Computed values

Mg2GeO4 (Fddd) / r2SCAN + SOC / valence spin splitting: 0.00 meV / valence spin splitting coefficient α: 0.00 eV Å / conduction spin splitting: 0.00 meV / conduction spin splitting coefficient α: 0.00 eV Å
Sr2GeAsN (P21/m) / r2SCAN + SOC / valence spin splitting: 0.00 meV / valence spin splitting coefficient α: 0.00 eV Å / conduction spin splitting: 0.00 meV / conduction spin splitting coefficient α: 0.00 eV Å
CaAlTaO5 (P21/c) / r2SCAN + SOC / valence spin splitting: 0.00 meV / valence spin splitting coefficient α: 0.00 eV Å / conduction spin splitting: 0.00 meV / conduction spin splitting coefficient α: 0.00 eV Å
Rb2Hg3Se4 (Ibam) / r2SCAN + SOC / valence spin splitting: 0.00 meV / valence spin splitting coefficient α: 0.00 eV Å / conduction spin splitting: 0.00 meV / conduction spin splitting coefficient α: 0.00 eV Å
Cs(HF)(H2PO4) (Pbca) / r2SCAN + SOC / valence spin splitting: 0.00 meV / valence spin splitting coefficient α: 0.00 eV Å / conduction spin splitting: 0.00 meV / conduction spin splitting coefficient α: 0.00 eV Å
C15H14Cl2N2O2 (P-1) / r2SCAN + SOC / valence spin splitting: 0.00 meV / valence spin splitting coefficient α: 0.00 eV Å / conduction spin splitting: 0.00 meV / conduction spin splitting coefficient α: 0.00 eV Å
Ba3GaO4F (I4/mcm) / r2SCAN + SOC / valence spin splitting: 0.00 meV / valence spin splitting coefficient α: 0.00 eV Å / conduction spin splitting: 0.00 meV / conduction spin splitting coefficient α: 0.00 eV Å
PbMg3(CO3)4 (R32) / r2SCAN + SOC / valence spin splitting: 0.00 meV / conduction spin splitting: 350 meV
ordered Sr0.5Ca0.5Ge2 (F-43m) / r2SCAN + SOC / valence spin splitting: 34 meV / valence spin splitting coefficient α: 1.9 eV Å / conduction spin splitting: 7 meV / conduction spin splitting coefficient α: 0.59 eV Å
In2Te3 (C2/m) / r2SCAN + SOC / valence spin splitting: 0.00 meV / valence spin splitting coefficient α: 0.00 eV Å / conduction spin splitting: 0.00 meV / conduction spin splitting coefficient α: 0.00 eV Å
Sr(BF4)2 (P-3m1) / r2SCAN + SOC / valence spin splitting: 0.00 meV / valence spin splitting coefficient α: 0.00 eV Å / conduction spin splitting: 0.00 meV / conduction spin splitting coefficient α: 0.00 eV Å
K3SrCd2Cl9 (P-3m1) / r2SCAN + SOC / valence spin splitting: 0.00 meV / valence spin splitting coefficient α: 0.00 eV Å / conduction spin splitting: 0.00 meV / conduction spin splitting coefficient α: 0.00 eV Å
ordered InSe0.75S0.25 (Pmn21) / r2SCAN + SOC / valence spin splitting: 0.00 meV / conduction spin splitting: 0.00 meV
Be2V2O7 (C2/c) / r2SCAN + SOC / valence spin splitting: 0.00 meV / valence spin splitting coefficient α: 0.00 eV Å / conduction spin splitting: 0.00 meV / conduction spin splitting coefficient α: 0.00 eV Å
SrHBr (P4/nmm) / r2SCAN + SOC / valence spin splitting: 0.00 meV / valence spin splitting coefficient α: 0.00 eV Å / conduction spin splitting: 0.00 meV / conduction spin splitting coefficient α: 0.00 eV Å